1. graphite (C) (space group P63/mmc), +0.5% biaxial strain in the (0001) plane: HSE06 hybrid DFT calculated band gap 0.00 eV [measured: unstrained C (graphite, P63/mmc): band gap 0.0 eV (0 K)]
2. RuIr3B (space group P3m1): r2SCAN meta-GGA energy above competing phases 62 meV/atom, states at Fermi level 0.65 per eV per atom
3. MgHg3F6 (space group R32): HSE06 hybrid DFT calculated band gap 4.03 eV
4. AgAl₃ (space group #187): DFT (PBEsol) volume 16.3 Å³ per atom
5. TaTiMo (space group #156): r2SCAN meta-GGA resistivity times mean free path, ρλ (in the basal plane) 10.65 10⁻¹⁶ Ω m², resistivity times mean free path, ρλ (along c) 6.281 10⁻¹⁶ Ω m², Poisson's ratio (Hill average) 0.344, longitudinal speed of sound in a polycrystal 5.063 km/s, transverse speed of sound in a polycrystal 2.466 km/s, elastic Debye temperature 322.6 K
6. In₂GaN₃ (space group #164): GFN1-xTB (tight binding) lowest optical phonon at the zone centre (negative if imaginary) 93.96 cm⁻¹
7. TiCCl₄F₄ (space group #2): r²SCAN+rVV10 density 2.42 g/cm³, energy above competing phases 51 meV/atom, cohesive energy 4.07 eV/atom
8. copper(I) sulfate (space group #70), two-dimensional crystal, 2-layer-thick film: PET-OMat-S+D3(BJ) (machine-learned potential) cleavage energy 0.59 J/m²
9. BeZnSeTe (space group #160), +3% [0001] uniaxial strain: DFT-LDA calculated smallest direct gap 1.259 eV
10. In₂GaS₄ (space group #156), neutral In vacancy (VIn) (4-fold site), 28-atom cell, chemical potentials of the pure elements: RPBE+D3 (remark: doubtful: it includes the strain energy of another functional's geometry) defect formation energy -1.11 eV
11. V₅O₁₁ (space group #12): r2SCAN meta-GGA (remark: the magnetic order is undecided) net moment 0.19 μB per atom
12. CsAu₂Bi (space group #129): r²SCAN+rVV10, averaged at 300 K mean hole mass 0.56 mₑ